ZnGa2O4(011) slab (Imma, no. 74), half a layer of Zn2Ga termination above O, from the bulk band edges; HSE06; surface ionization energy: 6.44 eV
Pb2CdUO8(211) slab (Pmmm, no. 47); r²SCAN; surface ionization energy: 5.33 eV
TiGe2O6 (C2/c), (100) surface, ending in half a plane of O over Ge, half a plane of O and O, from the bulk band edges; r²SCAN; surface ionization energy: 8.34 eV
SiNCl(010) slab (Pca21, no. 29); r²SCAN; surface ionization energy: 7.72 eV
ZrCuSiAs-type LaZnAsO(100) slab, LaZnAsO termination above LaZnAsO, from the bulk band edges; HSE06; surface ionization energy: 3.94 eV
CsHgFCl2(010) slab (P21/m, no. 11), thickness t = 4.5 Å; LDA (remark: doubtful: the cells may differ in a second way, such as a distortion that only some of them made, so their differences needn't come from the stated change); surface ionization energy: 6.66 eV
Ba4Ti3O10(001) slab (I4/mmm, no. 139), BaO termination above TiO2, from the bulk band edges; r²SCAN; surface ionization energy: 3.12 eV
C7H7NO5U(001) slab (P-1, no. 2), 2 H termination above H, from the bulk band edges; r²SCAN+rVV10; surface ionization energy: 6.00 eV
CuGa2AsSe2(116) slab (I-4m2, no. 119), CuGa2AsSe2 termination above CuGa2AsSe2, from the bulk band edges; HSE06; surface ionization energy: 5.34 eV
ordered AlP0.25As0.5Sb0.25(100) slab (I-42m, no. 121), thickness t = 8.6 Å; PBEsol+D3(BJ); surface ionization energy: 4.94 eV
rocksalt PbPo(111) slab, half a layer of Pb termination above Po, from the bulk band edges; HSE06; surface ionization energy: 4.29 eV
Sb2S6O21 (P-1), (001) surface, ending in O over O and S, from the bulk band edges; HSE06; surface ionization energy: 9.90 eV
wolframite-type MnMoO4(001) slab (P2/c, no. 13), O termination above O, from the bulk band edges; HSE06; surface ionization energy: 7.58 eV
Y2Se3(010) slab (Fddd, no. 70), Y2Se3 termination above Y2Se3, from the bulk band edges; HSE06; surface ionization energy: 5.82 eV
delafossite CuAlO2 (R-3m), (11-20) surface, ending in CuAlO2 over CuAlO2, from the bulk band edges; HSE06; surface ionization energy: 5.35 eV
CaZnSn(001) slab (Pnma, no. 62), thickness t = 4.0 Å; GGA-PBEsol; surface ionization energy: 2.94 eV